formula	symmetry	theory	result
AgCu<sub>5</sub>Sn<sub>2</sub>	Pm, #6	LDA	volume of the unit cell 113.3 Å³; number of formula units Z 1
Ir2Pt	P-3m1	PET-OMat-S (machine-learned potential)	volume of the unit cell (Z = 1) 44.60 Å³
NbAu	P4/nmm	MACE-MPA-0 (machine-learned potential)	volume of the unit cell (8 atoms) 146.2 Å³
HfSSe	P3m1	LDA	volume of the unit cell 65.86 Å³; number of atoms in the cell 3; volume per atom 21.95 Å³
TaW<sub>2</sub>N<sub>3</sub>	P4/mmm, #123	MACE-MPA-0 (machine-learned potential)	volume of the unit cell (Z = 1) 72.84 Å³
NiCoSi	F-43m, #216	MS2	volume of the unit cell (12 atoms) 147.1 Å³
BaSrTiSnO<sub>6</sub>	Pmmm, #47	rigid-ion Morse (force field)	volume of the unit cell 130.8 Å³; number of atoms in the cell 10; volume per atom 13.08 Å³
Ge2SbInTe5	P3m1	rev-vdW-DF2	volume of the unit cell 266.4 Å³; number of atoms in the cell 9; volume per atom 29.61 Å³